Simulation summary

Within DFT-PBE, Na₂TaSbO₆ [Fm-3m] is found to have a net moment per formula unit of 0.00 μB.

MnCd [Pm-3m] was studied in DFT (r2SCAN), where its net moment per formula unit equals 0.00 μB.

Within r2SCAN+rVV10, GeTeS [C2/c] is found to have a net moment per formula unit of 0.00 μB.

BaPt3Cu2 [P6/mmm] was studied in DFT (r2SCAN), where its net moment per formula unit equals 0.00 μB.

Within vdW-DF-C09, 1T-chromium ditelluride is found to have a net moment per formula unit of 2.42 μB.

Within DFT (r2SCAN), CuAl2-type iron digermanide (remark: other calculations of this phase find no net moment) is found to have a net moment per formula unit of 1.69 μB.

MnFe2Co2 [R-3m] was studied in DFT (r2SCAN), where its net moment per formula unit equals 12.53 μB.

Within vdW-DF-cx, Cr₃Ge [Fm-3m] (remark: another spin order may be lower) is found to have a net moment per formula unit of 1.72 μB.

Ag2MnSiS3Se [Cm] was studied in PBEsol+SOC (remark: another spin order may be lower), where its net moment per formula unit equals 5.00 μB.

Within vdW-DF-cx, Hf₂Ti₂VN₅ [Imm2] is found to have a net moment per formula unit of 0.37 μB.

Within DFT (LDA), B2 NiMn [Pm-3m] is found to have a net moment per formula unit of 4.21 μB.

Within DFT-PBE, YTiFe₁₁C [Imm2] is found to have a net moment per formula unit of 21.43 μB.

Within hybrid DFT (HSE06), Li2Lu2CdTe5 [P3m1] is found to have a net moment per formula unit of 0.00 μB.

Within r2SCAN+rVV10, Ge₂MoS₇ [C2] is found to have a net moment per formula unit of 0.00 μB.

Within DFT (LDA), AgP2VSe6 [C2] is found to have a net moment per formula unit of 2.00 μB.

Within DFT (r2SCAN), GdIr4Zn [P-6m2] is found to have a net moment per formula unit of 6.85 μB.

CuMg₂InS₄ [Pmn2₁] was studied in r2SCAN+rVV10, where its net moment per formula unit equals 0.00 μB.

Within DFT-PBEsol, PtSbTe [P2₁3] is found to have a net moment per formula unit of 0.00 μB.

Within DFT (r2SCAN), CoMnO4 [I41md] is found to have a net moment per formula unit of 1.00 μB.

Within r2SCAN+rVV10, Li3ZnGa2AlS7 [P1] is found to have a net moment per formula unit of 0.00 μB.

Ti₂GaGeC [Pnma] was studied in DFT (r2SCAN), where its net moment per formula unit equals 0.00 μB.

LiBeAs [P4/nmm] was studied in DFT (r2SCAN), where its net moment per formula unit equals 0.00 μB.

Y2Cu2Tl [Cmmm] was studied in DFT (r2SCAN), where its net moment per formula unit equals 0.00 μB.

Li₂Sr₂IF₅ [P4/nmm] was studied in DFT (r2SCAN), where its net moment per formula unit equals 0.00 μB.